DFT results

When electrons in Sb4Se3S3 (space group Pmc21) is calculated with r2SCAN + spin-orbit coupling (remark: The undoped crystal's own electrons and holes change the coefficient by 10 μV/K or more up to 10¹⁸ per cm³ at 900 K, and the second set's often at heavier doping and lower temperature too. Those values hang on the gap, and on giving electrons and holes the same relaxation time. r2SCAN usually makes a gap too narrow. HSE06 gives these bands a gap of 1.40 eV), the Seebeck coefficient at 600 K (doping 1e+18 per cm³) is -587 μV/K, the Seebeck coefficient at 600 K (doping 1e+19 per cm³) is -389 μV/K, the Seebeck coefficient at 600 K (doping 1e+20 per cm³) is -194 μV/K and the Seebeck coefficient at 600 K (doping 1e+21 per cm³) is -32 μV/K.
When trigonal SrZn₂F₆ (space group P3̄1m) is calculated with r²SCAN, the highest mode slope is 7.4 cm-1/GPa, the highest mode Gruneisen parameter is 1.21, the least Gruneisen parameter of modes from 50 cm-1 is -4.5 and the bulk modulus is 74 GPa.
We ran WC on rhombohedral KTlI₂ (space group R3m) and found that its formation energy is -1.30 eV per atom.
When orthorhombic In₂AlNP₂ (space group Imm2) is calculated with MACE-MPA-0 (machine-learned potential), the volume is 19.9 Å³ per atom.
When tetragonal Zr₄Ti₄CuAg₃ (space group I4mm) is calculated with AM05, the calculated band gap is 0.00 eV.
When tetragonal YSc₂ZrSb₂ (space group I4mm) is calculated with MACE-MPA-0 (machine-learned potential), the elastic constant C44 is 34.82 GPa, the Poisson's ratio (Hill average) is 0.279, the longitudinal speed of sound in a polycrystal is 4.610 km/s, the transverse speed of sound in a polycrystal is 2.552 km/s and the elastic Debye temperature is 292.7 K.
We ran r2SCAN+U shifted to the HSE06 gap on triclinic SnW₃(PO₄)₆ (space group P1) and found that its calculated onset above band gap is 0.02 eV, its onset of direct absorption at 10 per μm is 3.91 eV, its direct absorption at 589 nm is 1.7 per μm and its efficiency of an ideal solar cell 0.5 μm thick by direct absorption is 23.1 %.
When tetragonal ordered ZnTe₀.₂₅Se₀.₇₅ (space group I4̄2m) is calculated with HSE, the calculated band gap is 2.30 eV.